Calculated properties

We ran r²SCAN on CsMo6Se7 (R-3) and found that its root-mean-square band velocity at E_F is 1.28 10⁵ m/s, its plasma frequency along the a axis is 1.05 eV, its plasma frequency ω_p along b is 1.05 eV and its plasma frequency for light polarized along c is 0.38 eV.
We ran r²SCAN on Ag2Au3Ge (Cmmm) and found that its nearest-neighbour bond length d(Au–Ge) is 2.72 Å and its nearest-neighbour bond length d(Ag–Au) is 2.85 Å.
We ran r2SCAN+rVV10 on C7H17Cl3NOTa (P-1) and found that its ΔE(VB1–VB2) is 0.06 eV.
When Fe_Nb in Nb2MoO8 (P1) (position 1a, x/a = 0.37, y/b = 0.13, z/c = 0.26) is calculated with r2SCAN with HSE06 band edges, the zero-phonon energy for electron capture at a centre of charge 0 is 1.97 eV, the Franck–Condon shift for electron capture at charge 0 is 0.88 eV, the average phonon energy for electron capture in charge state 0 is 81 meV, the S (Huang–Rhys, lower bound) for e⁻ capture at q = 0 is 10.9, the classical nonradiative multiphonon (NMP) barrier for electron capture in charge state 0 is 0.34 eV and the peak emission energy E_em for electron capture at charge 0 (if radiative) is 1.09 eV.
When K_Sn in K3PaSn2S6 (C2/m) (Δμ at the growth limit of lowest defect ΔH_f) is calculated with r2SCAN+rVV10 with HSE06 band edges, the defect formation energy at the valence band maximum (q = 0) is 0.74 eV and the defect formation energy at the valence band maximum (q = -1) is 0.77 eV.
We ran r2SCAN+U on La2CoCrO6 (P21/c) and found that its stiffness coefficient c11 is 326 GPa, its stiffness coefficient c12 is 130 GPa, its stiffness coefficient c13 is 131 GPa, its stiffness coefficient c22 is 294 GPa, its stiffness coefficient c23 is 85.4 GPa and its stiffness coefficient c33 is 313 GPa.
When TiVBr6 (P-31m) (cell parameters taken from HfVBr6) is calculated with DFT-LDA, the maximum spin magnetic moment on a single atom is 2.093 μ_B.
When the (10-11) CsMgH3 surface (R-3m) (terminated by a half-occupied layer of CsH, with Cs beneath, from the bulk band edges) is calculated with HSE, the surface ionisation energy is 4.18 eV.
When TaV5Mo6 (Immm) is calculated with r²SCAN, the bulk modulus K is 236 GPa.
When La5Ni2Ga (I4/mcm) is calculated with r²SCAN, the ρλ product along the least favorable axis is 35.4 ×10⁻¹⁶ Ω m².
When Bi3Sb2Se (Immm) is calculated with PET-OMAD-S (machine-learned potential), the formation enthalpy is -0.06 eV per atom.
When Ni6AlSb (P4/mmm) is calculated with r²SCAN, the elastic shear modulus is 92.7 GPa, the tensile modulus is 240 GPa, the Poisson's ratio ν is 0.30, the ρ is 8.85 g cm⁻³, the B is 195 GPa and the A^U is 0.46.